Calculated properties

HSE06 gives Mg on Ga's site in Ga2SbAs (I-42d) a transition level above valence band (0/-1) of 0.01 eV and a transition level below conduction band (0/-1) of 1.05 eV.